DFT results

Cd1 Pb5 S6 (C2/m) by LDA → conventional cell volume 584.6 Å³, number of atoms in the cell 24